W4Mo3 in Fmm2 / EAM (force field) / volume of the conventional unit cell 442.6 Å³ / number of atoms in the cell 28
Mg3Zr3Sc in Cmcm / r²SCAN / unit cell volume (Z = 4) 646.1 Å³
LaAsO4 in I41/amd / WC / unit cell volume 362.5 Å³ / number of atoms in the cell 24
Y2InP in C2/m / PET-OMat-S (machine-learned potential) / unit cell volume (8 atoms) 210.7 Å³ / volume per atom 26.34 Å³
ZnGaAlTe4 in I-4 / r2SCAN+rVV10 / volume of the conventional unit cell 423.1 Å³ / number of formula units Z 2 / volume per atom 30.22 Å³
In4AlP4Bi in Imm2 / HSE06 / unit cell volume 532.4 Å³ / number of formula units Z 2
BaBeAsH in P3m1 / PBEsol / volume of the unit cell 71.67 Å³ / number of atoms in the cell 4
Cs2Mn4SnSb2 in I4/mmm / r2SCAN+rVV10 / volume of the unit cell 522.9 Å³ / number of atoms in the cell 18
Zr2CN in C2/m / AM05 / conventional cell volume 196.8 Å³ / number of formula units Z 4
Ca3La3RuPd5Sn3 in Amm2 / r²SCAN / volume of the conventional unit cell 1403 Å³ / number of atoms in the cell 60
CaMg4Nd in F-43m / PBEsol (remark: not the ground state) / cell volume (24 atoms) 656.5 Å³ / volume per atom 27.35 Å³
K3CdF7 in Cm / r²SCAN / unit cell volume 404.4 Å³ / number of formula units Z 2
MgTaSb in P4/nmm / LDA / unit cell volume (Z = 2) 122.2 Å³
CoFeF6 in Imma / r2SCAN+U / volume of the unit cell 539.8 Å³ / number of atoms in the cell 32 / volume per atom 16.87 Å³
MgHgMn2Te4 in R3m / PBEsol (remark: not the ground state) / unit-cell volume (hexagonal axes) 772.4 Å³ / number of formula units Z 3 / volume per atom 32.18 Å³
Ag2BC2 in I4/mmm / PBEsol / volume of the unit cell 122.0 Å³ / number of formula units Z 2